- Li2Se(110) (Fm-3m) on SiC(110) (F-43m): r2SCAN+rVV10 work of separation per unit area 1.65 J m-2, shortest film–substrate distance 2.08 Å, interface dipole potential -1.62 eV
- alpha-Cr2CaO4: r2SCAN+U hole effective mass along a 4.4 m₀, m*_h,∥c 22 m₀